Computed values

| formula | symmetry | system | theory | AMSET thermopower at n = 10¹⁹ cm⁻³ and T = 600 K [μV K⁻¹] | AMSET power factor at 600 K and optimal electron doping [μW/(cm K²)] | AMSET power factor at 600 K and optimal electron doping along the most favourable axis [μW/(cm K²)] | thermoelectric power factor (PF) anisotropy ratio, best/worst axis, with electron doping optimised for the best axis (AMSET, T = 600 K) | ZT at optimal n-type doping (T = 600 K, assumed κ_L) |
|---|---|---|---|---|---|---|---|---|
| BaAc3Co3NiC8 | P4_1 | temperature: 600, bands: hse06, carriers: electrons, doping: 19 | AMSET without the carriers' screening of phonons (r2SCAN's bands fitted to HSE06's, without spin-orbit coupling) | -452 | 20.2 | 27.5 | 13.8 | 0.85 |